DFT results

- wurtzite gallium(III) nitride, pair made of B on the Ga site and Cd on the Ga site: HSE06 binding energy (positive if they attract) (Fermi level at the valence band's top) 0.36 eV, binding energy (positive if they attract) (Fermi level at mid-gap) 0.24 eV, binding energy (positive if they attract) (Fermi level at the conduction band's bottom) 0.24 eV, binding energy (positive if they attract) (between neutral defects) 0.37 eV
- wurtzite AlN (P63mc), Ge on Al's site next to Y on Al's site: HSE06 (remark: the host may rearrange around Ge_Al–Y_Al(-2); some electrons of Ge_Al–Y_Al(-2) may be the host's own; a lower state of Ge_Al–Y_Al(-2) may be missing) binding energy (positive if they attract) (Ge_Al(-1) + Y_Al(0) + e⁻ → Ge_Al–Y_Al(-2)) 0.41 eV
- β-gallium(III) oxide, pair made of F on the O site and Hf on the Ga site: HSE06 binding energy (positive if they attract) (Fermi level at the host's own trapped hole's level) -0.64 eV, binding energy (positive if they attract) (Fermi level at mid-gap) -0.64 eV, binding energy (positive if they attract) (Fermi level at the conduction band's bottom) -0.64 eV, binding energy (positive if they attract) (between neutral defects) -0.64 eV
- bixbyite yttria, pair made of Si on the Y site and Si on the Y site: HSE06 (remark: the host may rearrange around Si_Y–Si_Y(0)) binding energy (positive if they attract) (between neutral defects) 1.67 eV